Crystal  Symmetry  Theory  Unit-cell edge length a [Å]  Cell parameter along the c axis [Å]
CdGaSbS  No. 160  r2SCAN  4.257  20.75